formula	space group	method	result
AlCu4	P21/m, No. 11	r2SCAN	unit cell volume 119.2 Å³; number of formula units Z 2
HgPt5P	P4/mmm, No. 123	PBE	unit cell volume 114.1 Å³; number of formula units Z 1; volume per atom 16.30 Å³
Ru2TaZr	Fm-3m, No. 225	r2SCAN	unit cell volume 263.0 Å³; number of atoms in the cell 16
Sn3Zr5	P63/mcm, No. 193	PET-OMATPES (a learned potential that was trained on r2SCAN), at its own relaxed structure and not DFT's	unit cell volume 365.0 Å³; number of formula units Z 2
ZnGePSb	Cm, No. 8	r2SCAN	unit cell volume 193.0 Å³; number of formula units Z 2
Rh2AlGaGe	Cm	PBEsol	unit cell volume (Z = 2) 153.6 Å³
RbKAu2S2	Amm2	MACE-MPA-0 (machine-learned potential)	unit cell volume 377.3 Å³; number of formula units Z 2
TiP	R3m	PET-OMat-S (machine-learned potential)	unit cell volume (hexagonal axes) 186.8 Å³; number of atoms in the cell 12; volume per atom 15.56 Å³
Zn6SSe5	P3m1, No. 156	PBE	unit cell volume 275.6 Å³; number of atoms in the cell 12; volume per atom 22.97 Å³
CuInTe2	I-42d	mBEEF	unit cell volume 483.0 Å³; number of atoms in the cell 16; volume per atom 30.19 Å³
YHf2N4	I-42d	r2SCAN	unit cell volume (Z = 4) 324.0 Å³
Cs2AgGaF6	Fm-3m	PBE	unit cell volume 726.1 Å³; number of formula units Z 4
InAl3S4	P63mc	PET-MAD-S 1.6+D3(BJ) (machine-learned potential)	unit cell volume 363.2 Å³; number of formula units Z 2; volume per atom 22.70 Å³
PtPd5Fe2	I4/mmm, No. 139	LDA	unit cell volume 218.5 Å³; number of formula units Z 2
Zn4YMg	Immm, No. 71	r2SCAN	unit cell volume (Z = 2) 222.4 Å³; volume per atom 18.53 Å³
NbVIr2	P4/mmm	SCAN	unit cell volume (Z = 1) 57.66 Å³
Al5CuCo	Cm, No. 8	EAM (force field)	unit cell volume (14 atoms) 212.3 Å³; volume per atom 15.17 Å³
beta-Ga2O3	C2/m	r2SCAN, at 300 K with vibrations	unit cell volume (Z = 4) 212.0 Å³
Al4Ti	I4/mmm, No. 139	PET-OMAD-S (machine-learned potential)	unit cell volume (10 atoms) 160.6 Å³
Sn2TlMn3Ti6	Cmmm, No. 65	PBEsol	unit cell volume (24 atoms) 382.6 Å³
Mg5OTe4	I-4m2	MACE-MPA-0 (machine-learned potential)	unit cell volume (20 atoms) 561.5 Å³; volume per atom 28.07 Å³
Al3AgAs2Te2	P-4m2, No. 115	r2SCAN	unit cell volume (Z = 1) 212.4 Å³
NaAgBr2	R-3m, No. 166	PET-MAD-S 1.6 (machine-learned potential)	unit cell volume (hexagonal axes) 302.9 Å³; number of atoms in the cell 12
Ti2MnYO6	P42/nmc, No. 137	r2SCAN	unit cell volume (40 atoms) 435.2 Å³; volume per atom 10.88 Å³
NbHfSr2O6	P4/mmm, No. 123	PBEsol	unit cell volume 134.1 Å³; number of formula units Z 1
SrC3	Pnnm, No. 58	r2SCAN+rVV10	unit cell volume 224.0 Å³; number of formula units Z 4
Na4SnO4 (sodium orthostannate)	P-1, No. 2	PBE	unit cell volume (18 atoms) 281.5 Å³
TlTaP2O8	P-3m1, No. 164	r2SCAN	unit cell volume 193.2 Å³; number of atoms in the cell 12
Ta2O5 (tantala)	C2, No. 5	r2SCAN	unit cell volume 157.1 Å³; number of atoms in the cell 14; volume per atom 11.22 Å³
NiPdCoFe	Pmmm, No. 47	PBEsol	unit cell volume 47.40 Å³; number of atoms in the cell 4
HfOHN	Pnma, No. 62	r2SCAN+D4	unit cell volume 166.7 Å³; number of atoms in the cell 16; volume per atom 10.42 Å³
Ga5N2PAs2	R3m	HSEsol	unit cell volume (hexagonal axes, Z = 3) 511.3 Å³